Simulation summary

formula; symmetry; theory; result
CrNiAs; P-62m, hexagonal; r2SCAN; "energy above the hull (EAH) 0.0 meV/atom; cohesive energy 4.01 eV per atom; DOS at E_F 0.26 per eV per atom; band value of the electronic specific heat coefficient 1.83 mJ/(mol K²); crystal density 7.62 g/cm^3"
Ba2Ca6Pt; Fm-3m, cubic; r2SCAN; "energy above the hull (EAH) 15 meV/atom; cohesive energy 2.75 eV per atom; DOS at E_F 0.75 per eV per atom; band value of the electronic specific heat coefficient 15.84 mJ/(mol K²); crystal density 3.00 g/cm^3; formation enthalpy with spin-orbit coupling -0.262 eV per atom"